{"compound": "K2TiO2F2", "space_group": "No. 42", "method": "r2SCAN+rVV10", "unit cell volume [Å³]": 400.4, "number of formula units Z": 4}
{"compound": "WRu2Cu", "space_group": "No. 40", "method": "r2SCAN meta-GGA", "volume of the unit cell (16 atoms) [Å³]": 217.5, "volume per atom [Å³]": 13.59}
{"compound": "Ce5AmP6", "space_group": "No. 12", "method": "r2SCAN+rVV10", "unit cell volume [Å³]": 605.3, "number of atoms in the cell": 24, "volume per atom [Å³]": 25.22}
{"compound": "BaGa2MoS6", "space_group": "No. 1", "method": "r2SCAN meta-GGA", "cell volume (Z = 8) [Å³]": 2030, "volume per atom [Å³]": 25.38}
{"compound": "HfZr5In6", "space_group": "Immm", "method": "MACE-MPA-0 (machine-learned potential)", "cell volume [Å³]": 530.4, "number of formula units Z": 2}
{"compound": "U2RuGa8", "space_group": "No. 123", "method": "r2SCAN meta-GGA", "remark": "not the ground state; doubtful", "volume of the unit cell [Å³]": 205.1, "number of atoms in the cell": 11}
{"compound": "Ir2PbSn3Ge2", "space_group": "P21", "method": "r2SCAN meta-GGA", "unit cell volume (16 atoms) [Å³]": 342.1}
{"compound": "Zr2Fe3Ge", "space_group": "No. 194", "method": "SevenNet-0 (machine-learned potential)", "volume of the unit cell (Z = 2) [Å³]": 179.7, "volume per atom [Å³]": 14.97}
{"compound": "BaSrPt2Ni2", "space_group": "Imm2", "method": "vdW-DF2", "unit cell volume (12 atoms) [Å³]": 258.6}
{"compound": "La3Zn4Si2", "space_group": "No. 12", "method": "r2SCAN meta-GGA", "conventional cell volume [Å³]": 411.8, "number of formula units Z": 2}
{"compound": "Pb5SnSTeSe4", "space_group": "No. 8", "method": "GGA-PBEsol", "volume of the unit cell [Å³]": 679.8, "number of atoms in the cell": 24}
{"compound": "CsVI6", "space_group": "No. 216", "method": "r2SCAN meta-GGA", "unit-cell volume (32 atoms) [Å³]": 1435, "volume per atom [Å³]": 44.83}
{"compound": "Hf5Ge4", "space_group": "P41212", "method": "r2SCAN meta-GGA", "unit cell volume [Å³]": 668.2, "number of atoms in the cell": 36}
{"compound": "In3NAsSb", "space_group": "No. 156", "method": "MACE-MPA-0 (machine-learned potential)", "cell volume V [Å³]": 159.9, "number of formula units Z": 1, "volume per atom [Å³]": 26.66}
{"compound": "Ag2BiSbSe4", "space_group": "R-3m", "method": "r2SCAN+rVV10", "volume of the conventional unit cell (hexagonal axes) [Å³]": 573.6, "number of atoms in the cell": 24}
{"compound": "LaZn3Ge", "space_group": "No. 42", "method": "WC", "unit cell volume [Å³]": 373.7, "number of atoms in the cell": 20, "volume per atom [Å³]": 18.68}